{"formula": "Zr2Si2TeSe", "sg": "P4mm", "case": "+2% biaxial strain in the (110) plane", "xc": "HSE06", "density of states within about 0.2 eV of the Fermi level [states/eV per atom]": 0.113, "energy relative to the unstrained cell [meV/atom]": 7.462, "mean in-plane stress, positive in tension [GPa]": 2.806}
{"formula": "CoSbTe", "sg": "Pmn2₁, No. 31", "case": "on the lattice of IrSbTe", "xc": "PBEsol", "density of states within about 0.2 eV of the Fermi level [states/eV per atom]": 0.350}